Calculated properties

With HSE06 hybrid DFT, we obtain for Cd₅ZnS₂Te₄ (Cm) (-1.5% biaxial strain parallel to (001)) a longest distance from Zn to its first shell of neighbours of 2.344 Å and a strain normal to the (001) plane of 1.181 %.